- rhombohedral gallium trifluoride (GaF3) (R-3c, No. 167), F self-interstitial (F_i): r2SCAN with HSE06 band edges E_ZPL (electron capture, initial charge 0) 3.91 eV, Franck–Condon relaxation energy on electron trapping by the 0 charge state 3.36 eV, average phonon energy ⟨ħω⟩ for electron trapping at a defect of charge 0 36 meV, HR factor S, lower limit (e⁻ capture, charge state 0) 94.7, classical barrier for nonradiative electron capture in the 0 charge state 0.02 eV